Calculated properties

Within HSE06 + SOC, holes in orthorhombic diyttrium trisulfide (space group No. 62) is found to have a Seebeck coefficient at 300 K (doping 1e+18 per cm³) of 463 μV/K, a Seebeck coefficient at 300 K (doping 1e+19 per cm³) of 271 μV/K and a Seebeck coefficient at 300 K (doping 1e+20 per cm³) of 124 μV/K.
Electrons in rhombohedral calcium bismuth telluride CaBi2Te4 (space group No. 166) was studied in HSE06 + SOC, where its Seebeck coefficient at 300 K (doping 1e+18 per cm³) equals -223 μV/K, its Seebeck coefficient at 300 K (doping 1e+19 per cm³) equals -88 μV/K and its Seebeck coefficient at 300 K (doping 1e+20 per cm³) equals -35 μV/K.
Within HSE06 + SOC, holes in SrCuScTe2S (space group Cmcm) is found to have a Seebeck coefficient at 300 K (doping 1e+18 per cm³) of 388 μV/K, a Seebeck coefficient at 300 K (doping 1e+19 per cm³) of 204 μV/K, a Seebeck coefficient at 300 K (doping 1e+20 per cm³) of 93 μV/K and a Seebeck coefficient at 300 K (doping 1e+21 per cm³) of 23 μV/K.
Holes in monoclinic Al2Ge2O7 (space group No. 15) was studied in r²SCAN + SOC (remark: The holes are so heavy that they may hop rather than move in bands, which the calculation assumes), where its Seebeck coefficient at 300 K (doping 1e+18 per cm³) equals 723 μV/K, its Seebeck coefficient at 300 K (doping 1e+19 per cm³) equals 525 μV/K, its Seebeck coefficient at 300 K (doping 1e+20 per cm³) equals 328 μV/K and its Seebeck coefficient at 300 K (doping 1e+21 per cm³) equals 144 μV/K.
Within r²SCAN + SOC, electrons in orthorhombic tantalum nickel telluride TaNiTe5 (space group No. 63) (remark: The undoped crystal's own electrons and holes change the coefficient by 10 μV/K or more up to 10²⁰ per cm³ at 300 K, up to 10²⁰ at 600 K and up to 10²¹ at 900 K, and the second set's often at heavier doping and lower temperature too. Those values hang on the overlap, and on giving electrons and holes the same relaxation time. r2SCAN can close a real gap. HSE06 gives these bands no gap) is found to have a Seebeck coefficient at 300 K (doping 1e+18 per cm³) of -1 μV/K, a Seebeck coefficient at 300 K (doping 1e+19 per cm³) of -1 μV/K, a Seebeck coefficient at 300 K (doping 1e+20 per cm³) of -1 μV/K and a Seebeck coefficient at 300 K (doping 1e+21 per cm³) of 1 μV/K.
Within HSE06 + SOC, holes in BaCaAl4O8 (space group P-31m) is found to have a Seebeck coefficient at 300 K (doping 1e+18 per cm³) of 702 μV/K, a Seebeck coefficient at 300 K (doping 1e+19 per cm³) of 505 μV/K, a Seebeck coefficient at 300 K (doping 1e+20 per cm³) of 314 μV/K and a Seebeck coefficient at 300 K (doping 1e+21 per cm³) of 154 μV/K.
Within HSE06 + SOC, electrons in cubic Zr3PbO4F6 (space group No. 225) is found to have a Seebeck coefficient at 300 K (doping 1e+18 per cm³) of -647 μV/K, a Seebeck coefficient at 300 K (doping 1e+19 per cm³) of -449 μV/K, a Seebeck coefficient at 300 K (doping 1e+20 per cm³) of -256 μV/K and a Seebeck coefficient at 300 K (doping 1e+21 per cm³) of -81 μV/K.
Within HSE06 + SOC, holes in fluorite-type SrCl2 (space group Fm-3m) is found to have a Seebeck coefficient at 300 K (doping 1e+18 per cm³) of 666 μV/K, a Seebeck coefficient at 300 K (doping 1e+19 per cm³) of 468 μV/K, a Seebeck coefficient at 300 K (doping 1e+20 per cm³) of 274 μV/K and a Seebeck coefficient at 300 K (doping 1e+21 per cm³) of 105 μV/K.
Within r²SCAN + SOC, holes in orthorhombic HgAg2SiS4 (space group No. 31) (remark: The undoped crystal's own electrons and holes change the coefficient by 10 μV/K or more up to 10¹⁸ per cm³ at 900 K, and the second set's often at heavier doping and lower temperature too. Those values hang on the gap, and on giving electrons and holes the same relaxation time. r2SCAN usually makes a gap too narrow. HSE06 gives these bands a gap of 1.65 eV) is found to have a Seebeck coefficient at 300 K (doping 1e+18 per cm³) of 504 μV/K, a Seebeck coefficient at 300 K (doping 1e+19 per cm³) of 309 μV/K, a Seebeck coefficient at 300 K (doping 1e+20 per cm³) of 135 μV/K and a Seebeck coefficient at 300 K (doping 1e+21 per cm³) of 54 μV/K.
Electrons in monoclinic Ca6TeSe5 (space group No. 12) was studied in HSE06 + SOC, where its Seebeck coefficient at 300 K (doping 1e+18 per cm³) equals -486 μV/K, its Seebeck coefficient at 300 K (doping 1e+19 per cm³) equals -290 μV/K, its Seebeck coefficient at 300 K (doping 1e+20 per cm³) equals -118 μV/K and its Seebeck coefficient at 300 K (doping 1e+21 per cm³) equals -27 μV/K.
Electrons in alpha-triberyllium dinitride was studied in r²SCAN + SOC, where its Seebeck coefficient at 300 K (doping 1e+18 per cm³) equals -429 μV/K, its Seebeck coefficient at 300 K (doping 1e+19 per cm³) equals -236 μV/K, its Seebeck coefficient at 300 K (doping 1e+20 per cm³) equals -83 μV/K and its Seebeck coefficient at 300 K (doping 1e+21 per cm³) equals -25 μV/K.
Electrons in SrMoO4 (space group Cmcm) was studied in HSE06 + SOC, where its Seebeck coefficient at 300 K (doping 1e+18 per cm³) equals -547 μV/K, its Seebeck coefficient at 300 K (doping 1e+19 per cm³) equals -350 μV/K, its Seebeck coefficient at 300 K (doping 1e+20 per cm³) equals -166 μV/K and its Seebeck coefficient at 300 K (doping 1e+21 per cm³) equals -48 μV/K.
Holes in cubic lanthanum aluminium oxide was studied in HSE06 + SOC, where its Seebeck coefficient at 300 K (doping 1e+18 per cm³) equals 708 μV/K, its Seebeck coefficient at 300 K (doping 1e+19 per cm³) equals 510 μV/K, its Seebeck coefficient at 300 K (doping 1e+20 per cm³) equals 316 μV/K and its Seebeck coefficient at 300 K (doping 1e+21 per cm³) equals 143 μV/K.
Within HSE06 + SOC, electrons in tetragonal SnMg2SiN4 (space group No. 121) is found to have a Seebeck coefficient at 300 K (doping 1e+18 per cm³) of -323 μV/K, a Seebeck coefficient at 300 K (doping 1e+19 per cm³) of -144 μV/K and a Seebeck coefficient at 300 K (doping 1e+20 per cm³) of -39 μV/K.
Holes in tetragonal Ag3SbO4 (space group No. 91) was studied in HSE06 + SOC, where its Seebeck coefficient at 300 K (doping 1e+18 per cm³) equals 627 μV/K, its Seebeck coefficient at 300 K (doping 1e+19 per cm³) equals 430 μV/K, its Seebeck coefficient at 300 K (doping 1e+20 per cm³) equals 244 μV/K and its Seebeck coefficient at 300 K (doping 1e+21 per cm³) equals 102 μV/K.
Within HSE06 + SOC, electrons in tetragonal Al2CTe (space group No. 122) is found to have a Seebeck coefficient at 300 K (doping 1e+18 per cm³) of -342 μV/K, a Seebeck coefficient at 300 K (doping 1e+19 per cm³) of -159 μV/K and a Seebeck coefficient at 300 K (doping 1e+20 per cm³) of -45 μV/K.
Within r²SCAN + SOC, electrons in tetragonal calcium dichloride (space group No. 136) is found to have a Seebeck coefficient at 300 K (doping 1e+18 per cm³) of -490 μV/K, a Seebeck coefficient at 300 K (doping 1e+19 per cm³) of -294 μV/K, a Seebeck coefficient at 300 K (doping 1e+20 per cm³) of -124 μV/K and a Seebeck coefficient at 300 K (doping 1e+21 per cm³) of -62 μV/K.
Within r²SCAN + SOC, holes in monoclinic ZrSrSi2O7 (space group No. 14) (remark: The holes are so heavy that they may hop rather than move in bands, which the calculation assumes) is found to have a Seebeck coefficient at 300 K (doping 1e+18 per cm³) of 682 μV/K, a Seebeck coefficient at 300 K (doping 1e+19 per cm³) of 484 μV/K and a Seebeck coefficient at 300 K (doping 1e+20 per cm³) of 286 μV/K.
Holes in tetragonal silver mercury indium sulfide AgHg2InS4 (space group No. 121) was studied in HSE06 + SOC, where its Seebeck coefficient at 300 K (doping 1e+18 per cm³) equals 518 μV/K, its Seebeck coefficient at 300 K (doping 1e+19 per cm³) equals 328 μV/K, its Seebeck coefficient at 300 K (doping 1e+20 per cm³) equals 172 μV/K and its Seebeck coefficient at 300 K (doping 1e+21 per cm³) equals 62 μV/K.
Holes in BIBO (BIBO) was studied in r²SCAN + SOC, where its Seebeck coefficient at 300 K (doping 1e+18 per cm³) equals 645 μV/K, its Seebeck coefficient at 300 K (doping 1e+19 per cm³) equals 447 μV/K, its Seebeck coefficient at 300 K (doping 1e+20 per cm³) equals 252 μV/K and its Seebeck coefficient at 300 K (doping 1e+21 per cm³) equals 78 μV/K.
Electrons in LaGaOSe2 (space group Pca21) was studied in HSE06 + SOC, where its Seebeck coefficient at 300 K (doping 1e+18 per cm³) equals -505 μV/K, its Seebeck coefficient at 300 K (doping 1e+19 per cm³) equals -309 μV/K and its Seebeck coefficient at 300 K (doping 1e+20 per cm³) equals -131 μV/K.
Within r²SCAN + SOC, electrons in hexagonal calcium copper arsenide CaCuAs (space group No. 194) (remark: The undoped crystal's own electrons and holes change the coefficient by 10 μV/K or more up to 10¹⁹ per cm³ at 300 K, up to 10²⁰ at 600 K and up to 10²⁰ at 900 K, and the second set's often at heavier doping and lower temperature too. Those values, of which some even have their sign reversed, hang on the gap, and on giving electrons and holes the same relaxation time. r2SCAN usually makes a gap too narrow. HSE06 gives these bands a gap of 0.48 eV) is found to have a Seebeck coefficient at 300 K (doping 1e+18 per cm³) of 43 μV/K, a Seebeck coefficient at 300 K (doping 1e+19 per cm³) of -206 μV/K, a Seebeck coefficient at 300 K (doping 1e+20 per cm³) of -234 μV/K and a Seebeck coefficient at 300 K (doping 1e+21 per cm³) of -87 μV/K.
Within r²SCAN + SOC, holes in beta-lanthanum scandium borate is found to have a Seebeck coefficient at 300 K (doping 1e+18 per cm³) of 566 μV/K, a Seebeck coefficient at 300 K (doping 1e+19 per cm³) of 370 μV/K, a Seebeck coefficient at 300 K (doping 1e+20 per cm³) of 184 μV/K and a Seebeck coefficient at 300 K (doping 1e+21 per cm³) of 59 μV/K.
Electrons in monoclinic strontium copper zinc oxide Sr9Cu2Zn4O14 (space group No. 12) was studied in HSE06 + SOC, where its Seebeck coefficient at 300 K (doping 1e+18 per cm³) equals -442 μV/K, its Seebeck coefficient at 300 K (doping 1e+19 per cm³) equals -250 μV/K and its Seebeck coefficient at 300 K (doping 1e+20 per cm³) equals -91 μV/K.